Simulation summary

| formula | symmetry | system | theory | result |
|---|---|---|---|---|
| Cd4Te2SeS | I-42m | F on Te's site | r2SCAN+rVV10 with HSE06 band edges | ZPL position for hole capture by a center of charge -1 0.87 eV; E_rel (h⁺ capture at q = -1) 0.46 eV; average vibrational quantum for hole capture by a center of charge -1 15 meV; Huang–Rhys factor (lower bound) for hole capture in the -1 charge state 30.3; crossing-point barrier for nonradiative multiphonon hole capture by the center in charge state -1 0.09 eV; emission peak energy for radiative hole capture in charge state -1 0.41 eV |
| ZrGa2-type Al2Ti | - | - | DFT (LDA) | average DOS within approximately ±0.2 eV of the Fermi level 0.425 states/eV per atom |
| SrIr2Ga2 | Fddd | - | DFT (r2SCAN) | wavelength of the dip in reflectivity 660 nm; reflectance at the dip 43 % |
| orthorhombic La2HfO5 (lanthanum hafnium oxide) | Pnma | (001)-oriented surface, O-terminated, with La beneath | DFT (r2SCAN) | surface energy per unit area 1.18 J m-2 |
| monoclinic Na2Li2TcO4 (sodium lithium technetium oxide) | C2/m | - | DFT (r2SCAN) | θCW -101 K |
| trigonal Ba2SrS3 (barium strontium sulfide) | P-3m1 | (10-10)-oriented surface, 11.4 Å film | SCAN | surface IP 3.83 eV |
| hexagonal Rb5Hg3F12 (rubidium mercury fluoride) | P-62m | - | DFT (r2SCAN) | magnetic moment per atom 0.05 μB/atom |
| hexagonal Pd2Ge (palladium germanide) | P6_3/mmc | - | DFT (LDA) | average DOS within approximately ±0.2 eV of the Fermi level 0.549 states/eV per atom |